First-principles data

With r2SCAN+rVV10, we obtain for PaSe5 [No. 63] a density of states at the Fermi level of 0.10 per eV per atom. With r2SCAN+SOC, we obtain for Zr3Hf3Ge2Si [No. 189] a formation energy per atom of -0.80 eV per atom. Calculations on ErAsSe [Pnma] with r2SCAN yield a volume of 21.7 Å3/atom. With r2SCAN, we obtain for Mg8NiIn2 [No. 71] a formation energy per atom of -0.09 eV per atom. Calculations on ZnAl4As4Se [No. 160] (evaluated at temperature T = 600 K) with r2SCAN yield a phonon frequency at which cumulative κ_lat reaches 50% of the total of 69 cm^-1 and a phonon frequency at which cumulative κ_lat reaches 90% of the total of 130 cm^-1. Calculations on ErNi4B [No. 191] with r2SCAN yield an interband contribution to ε2 at 0.5 eV of 80, an interband contribution to ε2 at 0.75 eV of 63, an interband contribution to ε2 at 1 eV of 46, an interband contribution to ε2 at 1.25 eV of 32, an interband contribution to ε2 at 1.5 eV of 28 and an interband contribution to ε2 at 2 eV of 26. With PBEsol+DMFT at 600 K with a fixed double counting, paramagnetic, we obtain for La3Co4Ni11 [No. 65] (double counting: fixed, bands: pbesol, kelvin: 600) a band gap of the paramagnetic state from DMFT of 0.0 eV, a m*/m_band (DMFT) of 2.11, a DMFT Sommerfeld coefficient Cel/T per formula unit of 191.0 mJ/(mol K²), a maximum persistent local moment μ_loc (one Cartesian component, paramagnetic DMFT) of 0.91 μB and a largest instantaneous local magnetic moment along one axis from DMFT of 1.63 μB. Calculations on Mo3Ge on Ga2AsSb(001) with r2SCAN with HSE06 band edges (remark: this method failed its lab check) yield an Ec − EF at the interface of 0.10 eV and an EF − Ev at the interface of 0.31 eV. Calculations on Y3AuC2 [P63/mmc] with r2SCAN yield a distance between the nearest yttrium and carbon atoms of 2.41 Å and a distance between the nearest yttrium and gold atoms of 3.12 Å. With HSE06, we obtain for a neutral aluminum monovacancy (site 1 of 2) in Ga3Al4P7 [No. 146] (28-atom supercell, elemental reference states) (remark: doubtful: it includes the strain energy of another functional's geometry) an E_form of 5.65 eV. Calculations on Li2EuGe [No. 59] with r2SCAN yield a formation energy per atom of -0.49 eV per atom. With RPA+ on r2SCAN's orbitals, we obtain for Be migration by the interstitial mechanism in SiGe (ordered zinc-blende, charge +2) a migration barrier in all three dimensions of 0.06 eV. Calculations on the (11-1) surface of Cu2InGaTe2Se2 [C2] (ending in Cu over Te and, on the other side, ending in Se over Ga) with r2SCAN+rVV10 yield an average surface energy of 0.49 J/m^2 and a mean tensile surface stress averaged over in-plane directions of 0.4 N/m. Calculations on a native oxygen interstitial in strontium indate (SrIn2O4) [No. 62] with r2SCAN with HSE06 band edges (remark: further charges may be stable) yield a free-to-bound emission linewidth at 300 K (electron capture in charge state +1) of 0.59 eV. With r2SCAN, we obtain for HfTi3Bi2As2 [P3m1] a total DOS at the Fermi energy calculated with SOC of 0.35 per eV per atom. With r2SCAN+U, we obtain for NiIn2TiO6 [No. 146] a volume of 11.3 Å3/atom.